At the r²SCAN level, PbTiO4 in I41md shows a hydrostatic bulk modulus of 178 GPa. According to r²SCAN, PbZnP14 in Pnma has a hydrostatic bulk modulus of 22.6 GPa.